First-principles data

According to r2SCAN+U, the rubidium neptunium chloride RbNpCl₅ (C2/c, monoclinic) has an electron occupation of the 4p subshell per rubidium atom of 6.0, a centre of gravity of the occupied Rb 4p states with respect to the top of the valence band of -8.92 eV, an electron occupation of the 6d subshell per neptunium atom of 2.1, an electron occupation of the 5f subshell per neptunium atom of 3.8, a centre of gravity of the occupied Np 5f states with respect to the top of the valence band of -0.93 eV and an electron occupation of the 3p subshell per chlorine atom of 5.4.

According to r2SCAN, the nickel ruthenium copper germanide NiRuCuGe (F4̄3m, cubic) has an electron occupation of the 4s subshell per germanium atom of 1.4, a centroid of the occupied Ge 4s PDOS (EF = 0) of -9.97 eV, an electron occupation of the 4p subshell per germanium atom of 2.9 and a centroid of the occupied Ge 4p PDOS (EF = 0) of -4.71 eV.

According to r2SCAN+rVV10, C₁₄H₁₂N₂NiO₂ (P2₁/c, monoclinic) has an electron occupation of the 2p subshell per nitrogen atom of 3.8, a centre of gravity of the occupied N 2p states with respect to the top of the valence band of -5.89 eV, an electron occupation of the 1s subshell per hydrogen atom of 0.6, a centre of gravity of the occupied H 1s states with respect to the top of the valence band of -6.80 eV, an electron occupation of the 3d subshell per nickel atom of 8.4 and a centre of gravity of the occupied Ni 3d states with respect to the top of the valence band of -1.38 eV.

At the r2SCAN+rVV10 level, Cs2Na2ThSe4 (C2/m) shows an electron occupation of the 5p subshell per cesium atom of 6.0, a centre of gravity of the occupied Cs 5p states with respect to the top of the valence band of -7.96 eV, an electron occupation of the 6d subshell per thorium atom of 2.2, an electron occupation of the 5f subshell per thorium atom of 0.6, a centre of gravity of the occupied Th 5f states with respect to the top of the valence band of -0.64 eV and an electron occupation of the 4p subshell per selenium atom of 5.0.

At the r2SCAN level, the lutetium nickel phosphide LuNi₄P₂ (P4₂/mnm, tetragonal) shows an electron occupation of the 5d subshell per lutetium atom of 2.6, an electron occupation of the 4f subshell per lutetium atom of 14, a centroid of the occupied Lu 4f PDOS (EF = 0) of -4.76 eV, an electron occupation of the 3d subshell per nickel atom of 8.8, a centroid of the occupied Ni 3d PDOS (EF = 0) of -2.26 eV and an electron occupation of the 3p subshell per phosphorus atom of 3.8.

At the r2SCAN level, CaRh3GaSn (P-6m2) shows an electron occupation of the 5s subshell per tin atom of 1.3, a centroid of the occupied Sn 5s PDOS (EF = 0) of -8.07 eV, an electron occupation of the 5p subshell per tin atom of 2.7 and a centroid of the occupied Sn 5p PDOS (EF = 0) of -3.46 eV.

According to r2SCAN, intermetallic Sr₂MgNi₃Sn₄ (P4̄m2, tetragonal) has an electron occupation of the 3d subshell per nickel atom of 9.0, a centroid of the occupied Ni 3d PDOS (EF = 0) of -1.56 eV, an electron occupation of the 5s subshell per tin atom of 1.6, a centroid of the occupied Sn 5s PDOS (EF = 0) of -7.45 eV, an electron occupation of the 5p subshell per tin atom of 3.4 and a centroid of the occupied Sn 5p PDOS (EF = 0) of -2.46 eV.

At the r2SCAN level, CmSiO₄ (I4₁/amd, tetragonal) shows a Cm 6d electron count per atom (filled states) of 1.3, a centre of gravity of the filled curium 6d states with respect to the Fermi energy of -3.24 eV, a Cm 5f electron count per atom (filled states) of 6.9, a centre of gravity of the filled curium 5f states with respect to the Fermi energy of -1.25 eV, an electron occupation of the 3p subshell per silicon atom of 0.8 and a centroid of the occupied Si 3p PDOS (EF = 0) of -4.10 eV.

At the r2SCAN+U+rVV10 level, Na₂Co₂(C₂O₄)₃·2H₂O (P2₁/c, monoclinic) shows an electron occupation of the 3d subshell per cobalt atom of 7.2, a centre of gravity of the occupied Co 3d states with respect to the top of the valence band of -2.11 eV, an electron occupation of the 1s subshell per hydrogen atom of 0.4, a centre of gravity of the occupied H 1s states with respect to the top of the valence band of -7.81 eV, an electron occupation of the 2p subshell per carbon atom of 1.9 and a centre of gravity of the occupied C 2p states with respect to the top of the valence band of -6.86 eV.

According to r2SCAN, the scandium iron indium germanide Sc₃FeIn₃Ge₂ (P6̄2m, hexagonal) has an electron occupation of the 3d subshell per scandium atom of 1.9, a centroid of the occupied Sc 3d PDOS (EF = 0) of -1.95 eV, an electron occupation of the 3d subshell per iron atom of 6.9, a centroid of the occupied Fe 3d PDOS (EF = 0) of -1.96 eV, an electron occupation of the 5s subshell per indium atom of 1.1 and a centroid of the occupied In 5s PDOS (EF = 0) of -6.40 eV.

According to r2SCAN, TlAg2PO4 (I222) has an electron occupation of the 3p subshell per phosphorus atom of 1.1, a centre of gravity of the occupied P 3p states with respect to the top of the valence band of -6.13 eV, an electron occupation of the 2p subshell per oxygen atom of 5.0 and a centre of gravity of the occupied O 2p states with respect to the top of the valence band of -3.95 eV.

According to r2SCAN, the sodium chromium vanadium selenide NaCrVSe₄ (Pm, monoclinic) has an electron occupation of the 3d subshell per chromium atom of 4.8, a centre of gravity of the occupied Cr 3d states with respect to the top of the valence band of -2.41 eV, an electron occupation of the 3d subshell per vanadium atom of 3.7, a centre of gravity of the occupied V 3d states with respect to the top of the valence band of -2.11 eV, an electron occupation of the 4p subshell per selenium atom of 4.6 and a centre of gravity of the occupied Se 4p states with respect to the top of the valence band of -2.90 eV.

At the r2SCAN+rVV10 level, the rubidium potassium telluride RbKTe₅ (Cm, monoclinic) shows an electron occupation of the 4p subshell per rubidium atom of 6.0, a centre of gravity of the occupied Rb 4p states with respect to the top of the valence band of -11.47 eV, an electron occupation of the 3p subshell per potassium atom of 6.0, a centre of gravity of the occupied K 3p states with respect to the top of the valence band of -14.52 eV, an electron occupation of the 5s subshell per tellurium atom of 1.9 and a centre of gravity of the occupied Te 5s states with respect to the top of the valence band of -11.11 eV.

According to r2SCAN, intermetallic ScNb₂Rh₉ (P4/mmm, tetragonal) has an electron occupation of the 3d subshell per scandium atom of 1.8, a centroid of the occupied Sc 3d PDOS (EF = 0) of -2.37 eV, an electron occupation of the 4d subshell per niobium atom of 4.0, a centroid of the occupied Nb 4d PDOS (EF = 0) of -3.15 eV, an electron occupation of the 4d subshell per rhodium atom of 8.2 and a centroid of the occupied Rh 4d PDOS (EF = 0) of -2.80 eV.

At the r2SCAN+rVV10 level, the lanthanum tin iodide La₂SnI₈ (C2/m, monoclinic) shows an electron occupation of the 5d subshell per lanthanum atom of 1.8, an electron occupation of the 4f subshell per lanthanum atom of 0.2, a centre of gravity of the occupied La 4f states with respect to the top of the valence band of -1.66 eV, an electron occupation of the 5s subshell per tin atom of 2.0, a centre of gravity of the occupied Sn 5s states with respect to the top of the valence band of -5.33 eV and an electron occupation of the 5p subshell per tin atom of 1.7.

At the r2SCAN+U+rVV10 level, the lead indium chromium chloride PbInCrCl₆ (P312, trigonal) shows an electron occupation of the 6s subshell per lead atom of 2.0, a centre of gravity of the occupied Pb 6s states with respect to the top of the valence band of -6.66 eV, an electron occupation of the 6p subshell per lead atom of 1.2, an electron occupation of the 5s subshell per indium atom of 1.9, a centre of gravity of the occupied In 5s states with respect to the top of the valence band of -1.89 eV and an electron occupation of the 5p subshell per indium atom of 0.7.

According to r2SCAN+U, the rubidium actinium plutonium oxide Rb₂AcPuO₆ (Fm3̄m, cubic) has an electron occupation of the 6d subshell per plutonium atom of 1.7, a centre of gravity of the occupied Pu 6d states with respect to the top of the valence band of -2.86 eV, an electron occupation of the 5f subshell per plutonium atom of 4.7, a centre of gravity of the occupied Pu 5f states with respect to the top of the valence band of -1.76 eV, an electron occupation of the 2p subshell per oxygen atom of 4.6 and a centre of gravity of the occupied O 2p states with respect to the top of the valence band of -1.70 eV.

At the r2SCAN+U level, Tl4HgPu3O12 (C2/m) shows an electron occupation of the 6d subshell per plutonium atom of 1.7, a centre of gravity of the occupied Pu 6d states with respect to the top of the valence band of -4.26 eV, an electron occupation of the 5f subshell per plutonium atom of 4.8, a centre of gravity of the occupied Pu 5f states with respect to the top of the valence band of -2.29 eV, an electron occupation of the 2p subshell per oxygen atom of 4.5 and a centre of gravity of the occupied O 2p states with respect to the top of the valence band of -2.75 eV.

At the r2SCAN+rVV10 level, C₄H₆N₄O₇ (P1̄, triclinic) shows an electron occupation of the 2p subshell per carbon atom of 2.5, a centre of gravity of the occupied C 2p states with respect to the top of the valence band of -4.99 eV, an electron occupation of the 1s subshell per hydrogen atom of 0.6, a centre of gravity of the occupied H 1s states with respect to the top of the valence band of -5.59 eV, an electron occupation of the 2p subshell per oxygen atom of 4.3 and a centre of gravity of the occupied O 2p states with respect to the top of the valence band of -3.84 eV.

According to r2SCAN, intermetallic TiVCu₄Al₂ (P4/mmm, tetragonal) has an electron occupation of the 3p subshell per aluminum atom of 2.9 and a centroid of the occupied Al 3p PDOS (EF = 0) of -3.72 eV.

At the r2SCAN level, CaSbO₂Br (P2₁/m, monoclinic) shows an electron occupation of the 4p subshell per bromine atom of 5.7 and a centre of gravity of the occupied Br 4p states with respect to the top of the valence band of -2.12 eV.

According to r2SCAN, intermetallic U₂Co₃Al₉ (Cmcm, orthorhombic) has an electron occupation of the 3p subshell per aluminum atom of 2.0 and a centroid of the occupied Al 3p PDOS (EF = 0) of -3.38 eV.

According to r2SCAN, intermetallic Sc₆AgAl₃ (P2₁/m, monoclinic) has an electron occupation of the 3d subshell per scandium atom of 1.9, a centroid of the occupied Sc 3d PDOS (EF = 0) of -1.36 eV, an electron occupation of the 4d subshell per silver atom of 9.7, a centroid of the occupied Ag 4d PDOS (EF = 0) of -5.32 eV, an electron occupation of the 3p subshell per aluminum atom of 2.6 and a centroid of the occupied Al 3p PDOS (EF = 0) of -2.23 eV.

At the r2SCAN level, intermetallic Yb₂Cu₂Al (Immm, orthorhombic) shows an electron occupation of the 3p subshell per aluminum atom of 2.5 and a centroid of the occupied Al 3p PDOS (EF = 0) of -2.26 eV.